{"formula": "YNb6Sn6", "sg": "P6/mmm", "xc": "r²SCAN", "unit cell volume [Å³]": 278.1, "number of atoms in the cell": 13}
{"formula": "ZnWF6", "sg": "R-3", "xc": "GGA-PBEsol", "unit-cell volume (hexagonal axes, 24 atoms) [Å³]": 314.0}
{"formula": "Ta2O5", "sg": "Pmmn", "xc": "PET-OMAD-S (machine-learned potential)", "remark": "doubtful", "unit cell volume (14 atoms) [Å³]": 192.9, "volume per atom [Å³]": 13.78}
{"formula": "Sc10TaNb9O40", "sg": "P2", "xc": "r²SCAN", "cell volume V [Å³]": 698.4, "number of formula units Z": 1}
{"formula": "PdTe", "sg": "P4/nmm", "xc": "r²SCAN", "unit-cell volume (Z = 2) [Å³]": 92.40, "volume per atom [Å³]": 23.10}
{"formula": "Sr2NbTiO6", "sg": "P4/mmm", "xc": "DFT-LDA", "volume of the conventional unit cell [Å³]": 121.4, "number of formula units Z": 1}
{"formula": "Cu2NiO3", "sg": "P-1", "xc": "r²SCAN", "volume of the conventional unit cell [Å³]": 115.4, "number of atoms in the cell": 12, "volume per atom [Å³]": 9.620}
{"formula": "Zn3As2", "sg": "P42/nmc", "xc": "r²SCAN+D3", "cell volume (Z = 8) [Å³]": 795.2}
{"formula": "Hf3ZrS5Se3", "sg": "P3m1", "xc": "rev-vdW-DF2", "conventional cell volume (12 atoms) [Å³]": 276.7, "volume per atom [Å³]": 23.06}
{"formula": "Pd5Cu3", "sg": "P4/mmm", "xc": "optB88-vdW", "cell volume [Å³]": 114.4, "number of formula units Z": 1}
{"formula": "CeCu2Si2", "sg": "I4/mmm", "xc": "PBEsol+D3(BJ)", "unit-cell volume [Å³]": 153.0, "number of atoms in the cell": 10}
{"formula": "NaLi2Rh3Se6", "sg": "R-3", "xc": "r²SCAN", "cell volume (hexagonal axes) [Å³]": 683.3, "number of formula units Z": 3}
{"formula": "SrSnTi2O6", "sg": "P4/mmm", "xc": "CHGNet 0.3.0 (machine-learned potential)", "volume of the conventional unit cell [Å³]": 122.8, "number of atoms in the cell": 10, "volume per atom [Å³]": 12.28}
{"formula": "CuCo7", "sg": "P4/mmm", "xc": "PET-OMat-S (machine-learned potential)", "unit cell volume [Å³]": 87.83, "number of formula units Z": 1}
{"formula": "AlB2-type HfB2", "sg": "P6/mmm", "xc": "GGA-PBEsol", "unit cell volume (3 atoms) [Å³]": 29.27}
{"formula": "Cs2SiF6", "sg": "Fm-3m", "xc": "r²SCAN", "unit cell volume (Z = 4) [Å³]": 696.8, "volume per atom [Å³]": 19.36}